According to r²SCAN, orthorhombic Ge2 Zr1 (space group Fddd, orthorhombic) has a conventional cell volume (Z = 8) of 434.2 Å³. At the HSEsol level, cubic Co1 V1 (space group Pm-3m, cubic) shows a conventional cell volume (2 atoms) of 23.70 Å³ and a volume per atom of 11.85 Å³. At the r²SCAN level, FeBeSi (space group P4/nmm) shows a conventional cell volume (6 atoms) of 59.40 Å³. According to r²SCAN+D3(BJ)+SOC, tetragonal Hg3 Te4 Zn1 (space group I-42m, tetragonal) has a conventional cell volume of 523.4 Å³ and a number of formula units Z of 2. At the PBEsol level, monoclinic F5 Ga1 Pb1 (space group C2/c, monoclinic) shows a conventional cell volume of 451.6 Å³ and a number of formula units Z of 4. According to PBEsol, orthorhombic O4 Ru1 V1 (space group Cmmm, orthorhombic) has a conventional cell volume (Z = 2) of 118.7 Å³. At the PBEsol level, bcc Au shows a conventional cell volume of 34.16 Å³ and a number of atoms in the cell of 2. According to HSE06, L10 NiPd (space group P4/mmm, tetragonal) has a conventional cell volume (2 atoms) of 27.06 Å³. At the r²SCAN level, hexagonal Ga1 In2 Ni1 O6 (space group P-6m2, hexagonal) shows a conventional cell volume (Z = 1) of 112.9 Å³ and a volume per atom of 11.29 Å³. At the PBE level, AlTaO4 (space group Cmmm) shows a conventional cell volume (Z = 2) of 126.6 Å³ and a volume per atom of 10.55 Å³. At the r²SCAN+rVV10 level, hexagonal At2 Ba1 (space group P-62m, hexagonal) shows a conventional cell volume of 402.8 Å³ and a number of atoms in the cell of 9. At the r²SCAN level, Fe3Cu2 (space group R-3m) (remark: not the ground state; doubtful) shows a conventional cell volume (hexagonal axes) of 177.9 Å³, a number of atoms in the cell of 15 and a volume per atom of 11.86 Å³. At the r²SCAN level, monoclinic Pd1 Si1 Ti1 (space group P2_1/m, monoclinic) shows a conventional cell volume (18 atoms) of 265.1 Å³. At the HSE06 level, rhombohedral F6 Mg1 Mo1 (space group R-3, rhombohedral) shows a conventional cell volume (hexagonal axes, Z = 3) of 362.7 Å³ and a volume per atom of 15.11 Å³. At the LAK level, NaMgAs (space group P4/nmm) shows a conventional cell volume of 136.5 Å³ and a number of atoms in the cell of 6. According to r²SCAN, B2O3-I has a conventional cell volume (Z = 3) of 136.8 Å³ and a volume per atom of 9.120 Å³. At the MACE-MPA-0+D3(BJ) (machine-learned potential) level, monoclinic I2 Sr2 Te1 (space group C2/m, monoclinic) shows a conventional cell volume of 407.4 Å³ and a number of formula units Z of 2. At the SevenNet-l3i5 (machine-learned potential) level, SmMnGa (space group P4/nmm) shows a conventional cell volume of 126.6 Å³ and a number of formula units Z of 2. According to HSE06+D3(BJ), GaSeI (space group C2/m) has a conventional cell volume of 357.3 Å³, a number of atoms in the cell of 12 and a volume per atom of 29.77 Å³. According to r²SCAN+rVV10, trigonal Rb1 Sb1 (space group P3_121, trigonal) has a conventional cell volume (6 atoms) of 263.1 Å³. According to r²SCAN+D3(BJ)-ATM+SOC, triclinic Br1 Cl5 K3 Lu1 (space group P1, triclinic) has a conventional cell volume (Z = 1) of 317.1 Å³. At the PBEsol level, Fe4RuSi5 (space group Pmma) shows a conventional cell volume of 213.4 Å³ and a number of atoms in the cell of 20. At the r²SCAN+rVV10 level, orthorhombic Br2 Cl2 Nb1 (space group Immm, orthorhombic) shows a conventional cell volume (20 atoms) of 532.8 Å³ and a volume per atom of 26.64 Å³. According to PBEsol, monoclinic Ge1 Si1 (space group Cm, monoclinic) has a conventional cell volume of 425.6 Å³ and a number of atoms in the cell of 20.